## Cu2ZnSiSe2S2 [Fmm2]
r2SCAN meta-GGA results
heat capacity at 50 K and constant volume: 54.4 J/(mol K)
heat capacity at 100 K and constant volume: 111.2 J/(mol K)
heat capacity at 200 K and constant volume: 162.4 J/(mol K)
heat capacity at 298 K and constant volume: 180.8 J/(mol K)
heat capacity at 600 K and constant volume: 194.4 J/(mol K)
heat capacity at 1000 K and constant volume: 197.6 J/(mol K)

## orthorhombic ReCoSe4 [#65]
PBEsol+DMFT results
linear specific heat coefficient γ: 16.302 mJ/(mol K²)

## orthorhombic PdPt [#59]
PBEsol+DMFT results
linear specific heat coefficient γ: 9.562 mJ/(mol K²)

## non-crystalline Co62Si14P24 (at.%)
r2SCAN meta-GGA results
remark: a learned potential made the glass
phonon entropy Sph (T = 300 K): 3.05 k_B per atom
ZPVE: 46.2 meV atom⁻¹

## orthorhombic Al3Ag2IrZr2Hf [#38]
r2SCAN meta-GGA results
convex hull distance ΔE_hull: 75 meV atom⁻¹
cohesive energy: 5.12 eV/atom
density of states at the Fermi energy: 0.64 per eV per atom
γ_bare: 13.59 mJ/(mol K²)
volumetric mass density: 8.64 g/cm3
energy of formation including the spin-orbit interaction: -0.525 eV/atom

## orthorhombic Au4SrSi [#63]
r2SCAN meta-GGA results
convex hull distance ΔE_hull: 61 meV atom⁻¹
cohesive energy: 3.80 eV/atom
density of states at the Fermi energy: 0.31 per eV per atom
γ_bare: 4.38 mJ/(mol K²)
volumetric mass density: 11.6 g/cm3
energy of formation including the spin-orbit interaction: -0.451 eV/atom

## anti-Ruddlesden-Popper Ca4Sb2O [#139]
r2SCAN+rVV10 results
heat capacity at 50 K and constant volume: 51.8 J/(mol K)
heat capacity at 100 K and constant volume: 109.2 J/(mol K)
heat capacity at 200 K and constant volume: 150.5 J/(mol K)
heat capacity at 298 K and constant volume: 162.4 J/(mol K)
heat capacity at 600 K and constant volume: 171.5 J/(mol K)
heat capacity at 1000 K and constant volume: 173.6 J/(mol K)

## tetragonal GaIr4La2Ge3 [#115]
r2SCAN meta-GGA results
convex hull distance ΔE_hull: 0.0 meV atom⁻¹
cohesive energy: 5.95 eV/atom
density of states at the Fermi energy: 0.60 per eV per atom
γ_bare: 14.2 mJ/(mol K²)
volumetric mass density: 11.85 g/cm3
energy of formation including the spin-orbit interaction: -0.859 eV/atom

## non-crystalline Co59Fe11B30 (at.%)
r2SCAN meta-GGA results
remark: a learned potential made the glass
phonon entropy Sph (T = 300 K): 2.74 k_B per atom
ZPVE: 55.2 meV atom⁻¹

## monoclinic Y2CeK3Se6 [#12]
r2SCAN+rVV10 results
heat capacity at 50 K and constant volume: 116 J/(mol K)
heat capacity at 100 K and constant volume: 226 J/(mol K)
heat capacity at 200 K and constant volume: 277 J/(mol K)
heat capacity at 298 K and constant volume: 289 J/(mol K)
heat capacity at 600 K and constant volume: 296 J/(mol K)
heat capacity at 1000 K and constant volume: 299 J/(mol K)

## CoNi5 [P-6m2]
PBEsol+DMFT results
linear specific heat coefficient γ: 112.98 mJ/(mol K²)

## monoclinic Pd4SrBa8 [#12]
r2SCAN meta-GGA results
convex hull distance ΔE_hull: 22 meV atom⁻¹
cohesive energy: 3.06 eV/atom
density of states at the Fermi energy: 0.55 per eV per atom
γ_bare: 16.8 mJ/(mol K²)
volumetric mass density: 4.41 g/cm3

## CaRh4Ga6 [P-6m2]
r2SCAN meta-GGA results
convex hull distance ΔE_hull: 89 meV atom⁻¹
cohesive energy: 4.33 eV/atom
density of states at the Fermi energy: 0.33 per eV per atom
γ_bare: 8.5 mJ/(mol K²)
volumetric mass density: 8.08 g/cm3

## Fe2Ni2Pd3 [C2/m]
r2SCAN meta-GGA results
convex hull distance ΔE_hull: 74 meV atom⁻¹
cohesive energy: 4.49 eV/atom
density of states at the Fermi energy: 0.75 per eV per atom
γ_bare: 12.32 mJ/(mol K²)
volumetric mass density: 9.96 g/cm3

## tetragonal Ir2CrTi3 [#123]
r2SCAN meta-GGA results
convex hull distance ΔE_hull: 60 meV atom⁻¹
cohesive energy: 5.97 eV/atom
density of states at the Fermi energy: 0.54 per eV per atom
γ_bare: 7.62 mJ/(mol K²)
volumetric mass density: 11.1 g/cm3
energy of formation including the spin-orbit interaction: -0.669 eV/atom

## orthorhombic InPtCa [#62]
r2SCAN meta-GGA results
heat capacity at 50 K and constant volume: 32.7 J/(mol K)
heat capacity at 100 K and constant volume: 57.6 J/(mol K)
heat capacity at 200 K and constant volume: 69.6 J/(mol K)
heat capacity at 298 K and constant volume: 72.6 J/(mol K)
heat capacity at 600 K and constant volume: 74.1 J/(mol K)
heat capacity at 1000 K and constant volume: 74.7 J/(mol K)

## zinc-blende germanium carbide (GeC) [#216]
r2SCAN meta-GGA results
direction-averaged CLTE at room temperature: 3.443 ppm/K
average Grüneisen parameter at room temperature: 0.859
Cp at room temperature: 32.68 J/(mol K)
S_298.15: 28.04 J/(mol K)

## tetragonal PdRu2V [#123]
r2SCAN meta-GGA results
convex hull distance ΔE_hull: 110 meV atom⁻¹
cohesive energy: 5.45 eV/atom
density of states at the Fermi energy: 0.83 per eV per atom
γ_bare: 7.80 mJ/(mol K²)
volumetric mass density: 10.95 g/cm3

## VRh8 [I4/mmm]
r2SCAN meta-GGA results
convex hull distance ΔE_hull: 3 meV atom⁻¹
cohesive energy: 5.55 eV/atom
density of states at the Fermi energy: 0.94 per eV per atom
γ_bare: 19.89 mJ/(mol K²)
volumetric mass density: 11.85 g/cm3

## AlAu2Ti, (110) film, ~9 Å thick, outermost Al replaced by Ga
PBEsol+DMFT results
linear specific heat coefficient γ: 19.832 mJ/(mol K²)

## monoclinic Ga2Sr2SiO7 [#4]
r2SCAN meta-GGA results
heat capacity at 50 K and constant volume: 42 J/(mol K)
heat capacity at 100 K and constant volume: 103 J/(mol K)
heat capacity at 200 K and constant volume: 179 J/(mol K)
heat capacity at 298 K and constant volume: 221 J/(mol K)
heat capacity at 600 K and constant volume: 272 J/(mol K)
heat capacity at 1000 K and constant volume: 288 J/(mol K)

## cubic AuRuSc2 [#225]
PBEsol+DMFT results
linear specific heat coefficient γ: 5.372 mJ/(mol K²)

## trigonal SnNiTeO6 [#163]
r2SCAN+U results
heat capacity at 50 K and constant volume: 15.3 J/(mol K)
heat capacity at 100 K and constant volume: 54.9 J/(mol K)
heat capacity at 200 K and constant volume: 123.3 J/(mol K)
heat capacity at 298 K and constant volume: 162.9 J/(mol K)
heat capacity at 600 K and constant volume: 205.2 J/(mol K)
heat capacity at 1000 K and constant volume: 216.9 J/(mol K)

## monoclinic Ga8Pd2Mg [#12]
r2SCAN meta-GGA results
convex hull distance ΔE_hull: 122 meV atom⁻¹
cohesive energy: 3.14 eV/atom
density of states at the Fermi energy: 0.33 per eV per atom
γ_bare: 8.7 mJ/(mol K²)
volumetric mass density: 6.59 g/cm3